r2SCAN+rVV10 run on Ca3Sc2Bi4 (C2/m) finished: Ca 3d projected DOS at the Fermi level (states/eV per Ca atom) = 0.046, Sc 3d projected DOS at the Fermi level (states/eV per Sc atom) = 0.33, Bi 6s projected DOS at the Fermi level (states/eV per Bi atom) = 0.001, Bi 6p projected DOS at the Fermi level (states/eV per Bi atom) = 0.025
DFT (r2SCAN) run on monoclinic HfFe3Zn9 (C2/m) finished: Hf 5d projected DOS at the Fermi level (states/eV per Hf atom) = 0.74, Fe 3d projected DOS at the Fermi level (states/eV per Fe atom) = 0.81, Zn 3d projected DOS at the Fermi level (states/eV per Zn atom) = 0.010
DFT (r2SCAN) run on Sc2HfSi2 (P4/mbm) finished: Sc 3d projected DOS at the Fermi level (states/eV per Sc atom) = 0.81, Hf 5d projected DOS at the Fermi level (states/eV per Hf atom) = 1.77, Si 3p projected DOS at the Fermi level (states/eV per Si atom) = 0.27
r2SCAN+rVV10 run on monoclinic La6SbAs3P2 (C2/m) finished: La 5d projected DOS at the Fermi level (states/eV per La atom) = 0.032, La 4f projected DOS at the Fermi level (states/eV per La atom) = 0.008, Sb 5s projected DOS at the Fermi level (states/eV per Sb atom) = 0.00, Sb 5p projected DOS at the Fermi level (states/eV per Sb atom) = 0.080, As 4s projected DOS at the Fermi level (states/eV per As atom) = 0.00, As 4p projected DOS at the Fermi level (states/eV per As atom) = 0.031
DFT (r2SCAN) run on monoclinic Ba2Pd2In3 (C2/m) finished: Ba 5d projected DOS at the Fermi level (states/eV per Ba atom) = 0.52, Pd 4d projected DOS at the Fermi level (states/eV per Pd atom) = 0.22, In 5s projected DOS at the Fermi level (states/eV per In atom) = 0.048, In 5p projected DOS at the Fermi level (states/eV per In atom) = 0.60
DFT (r2SCAN) run on orthorhombic Y3PdCu3 (Imm2) finished: Y 4d projected DOS at the Fermi level (states/eV per Y atom) = 1.09, Pd 4d projected DOS at the Fermi level (states/eV per Pd atom) = 0.11, Cu 3d projected DOS at the Fermi level (states/eV per Cu atom) = 0.077
DFT (r2SCAN) run on monoclinic Ra4CmIr3O12 (C2/m) finished: Ra 6d projected DOS at the Fermi level (states/eV per Ra atom) = 0.045, Cm 6d partial density of states at the Fermi level per eV per Cm atom = 0.040, Cm 5f partial density of states at the Fermi level per eV per Cm atom = 0.37, Ir 5d projected DOS at the Fermi level (states/eV per Ir atom) = 0.94, O 2p projected DOS at the Fermi level (states/eV per O atom) = 0.20
DFT (r2SCAN) run on orthorhombic NiPdPt (Cmcm) finished: Ni 3d projected DOS at the Fermi level (states/eV per Ni atom) = 0.93, Pd 4d projected DOS at the Fermi level (states/eV per Pd atom) = 0.60, Pt 5d projected DOS at the Fermi level (states/eV per Pt atom) = 0.61
DFT (r2SCAN) run on monoclinic Mg3Co2Al7 (C2/c) finished: Co 3d projected DOS at the Fermi level (states/eV per Co atom) = 0.71, Al 3p projected DOS at the Fermi level (states/eV per Al atom) = 0.28
DFT (r2SCAN) run on orthorhombic Fe3Co3Si2 (Pmmm) finished: Fe 3d projected DOS at the Fermi level (states/eV per Fe atom) = 0.24, Co 3d projected DOS at the Fermi level (states/eV per Co atom) = 0.22, Si 3p projected DOS at the Fermi level (states/eV per Si atom) = 0.18
DFT (r2SCAN) run on orthorhombic Y6Ag2Zn (Immm) finished: Y 4d projected DOS at the Fermi level (states/eV per Y atom) = 1.09, Ag 4d projected DOS at the Fermi level (states/eV per Ag atom) = 0.060, Zn 3d projected DOS at the Fermi level (states/eV per Zn atom) = 0.016
DFT (r2SCAN) run on hexagonal Zr6NiAs2 (P-62m) finished: Zr 4d projected DOS at the Fermi level (states/eV per Zr atom) = 0.87, Ni 3d projected DOS at the Fermi level (states/eV per Ni atom) = 0.42, As 4s projected DOS at the Fermi level (states/eV per As atom) = 0.010, As 4p projected DOS at the Fermi level (states/eV per As atom) = 0.089
r2SCAN+rVV10 run on CuSnGeTe3 (P21/m) finished: Te 5p projected DOS at the Fermi level (states/eV per Te atom) = 0.60
DFT (r2SCAN) run on tetragonal Ti2MnGa2 (P4/mbm) finished: Ti 3d projected DOS at the Fermi level (states/eV per Ti atom) = 1.27, Mn 3d projected DOS at the Fermi level (states/eV per Mn atom) = 0.86, Ga 4s projected DOS at the Fermi level (states/eV per Ga atom) = 0.018, Ga 4p projected DOS at the Fermi level (states/eV per Ga atom) = 0.14
DFT (r2SCAN) run on orthorhombic Mg3TaRh4 (Pmmm) finished: Ta 5d projected DOS at the Fermi level (states/eV per Ta atom) = 0.49, Rh 4d projected DOS at the Fermi level (states/eV per Rh atom) = 0.31
r2SCAN+rVV10 run on tetragonal Ta3Te2 (I4/mmm) finished: Ta 5d projected DOS at the Fermi level (states/eV per Ta atom) = 0.57, Te 5s projected DOS at the Fermi level (states/eV per Te atom) = 0.014, Te 5p projected DOS at the Fermi level (states/eV per Te atom) = 0.17